* CaAuZnAl2 (space group Imm2): r2SCAN N(EF) with SOC 0.39 per eV per atom
* Pt2IrS6 (space group C2/m): r2SCAN+rVV10 interband ε2 averaged over 800–2500 nm 8.8
* MgInAlO4 (space group R3m), uniaxial strain ∥ [0001]: -1%: HSE06 calculated smallest valence-to-conduction band gap at the same k-point 4.568 eV
* CuSO4·H2O (space group P-1): r2SCAN energy above the convex hull 0.0 meV per atom, cohesive energy 4.05 eV/atom, calculated density 3.33 g/cm^3